With the study of a defect (r2SCAN, against HSE06's band edges), we obtain for the H(i) defect in Hg1 La2 O2 Te2 (P4_2/nmc, no. 137) a ΔH_f of the defect at E_F = E_VBM + E_g/2 in its most favorable growth limit of 1.47 eV.

Calculations on the S(i) defect in monoclinic lanthanum orthotantalate with the study of a defect (r2SCAN, against HSE06's band edges) yield a ΔH_f of the defect at E_F = E_VBM + E_g/2 in its most favorable growth limit of 2.33 eV and an interstitial E_f at E_F = E_g/2 (elemental chemical potential) of 2.33 eV.

Calculations on the H(i) defect in Cs2 In2 Sb3 (P2_1/c, no. 14) with the study of a defect (r2SCAN+rVV10, against HSE06's band edges) yield a ΔH_f of the defect at E_F = E_VBM + E_g/2 in its most favorable growth limit of 1.35 eV.

With the study of a defect (r2SCAN+rVV10, against HSE06's band edges), we obtain for the As(Te) defect in In7 Te10 (R32, no. 155) a ΔH_f of the defect at E_F = E_VBM + E_g/2 in its most favorable growth limit of 0.82 eV.

With the study of a defect (r2SCAN, against HSE06's band edges), we obtain for the Li(B) defect in B (elemental boron) (Pnnm, no. 58) a ΔH_f of the defect at E_F = E_VBM + E_g/2 in its most favorable growth limit of 2.68 eV.

Calculations on Ag on Zn's site in ilmenite-type ZnTiO3 (R-3) with the study of a defect (r2SCAN, against HSE06's band edges) yield a ΔH_f of the defect at E_F = E_VBM + E_g/2 in its most favorable growth limit of 1.35 eV.

Calculations on the H(i) defect in ordered Mg0.4Cd0.6Se (I-4m2, no. 119) with the study of a defect (r2SCAN+rVV10, against HSE06's band edges) yield a ΔH_f of the defect at E_F = E_VBM + E_g/2 in its most favorable growth limit of 1.59 eV.

Calculations on the Cr(Bi) defect in Al5 Bi3 O12 (Ia-3d, no. 230) with the study of a defect (r2SCAN, against HSE06's band edges) yield a ΔH_f of the defect at E_F = E_VBM + E_g/2 in its most favorable growth limit of 1.64 eV and a defect formation energy at mid-gap on the lowest-energy site under the most favorable growth conditions of 1.64 eV.

With the study of a defect (r2SCAN+rVV10, against HSE06's band edges), we obtain for the C(i) defect in Sb2 Si1 Te4 (R-3m, no. 166) a ΔH_f of the defect at E_F = E_VBM + E_g/2 in its most favorable growth limit of 3.24 eV and an interstitial E_f at E_F = E_g/2 (elemental chemical potential) of 2.62 eV.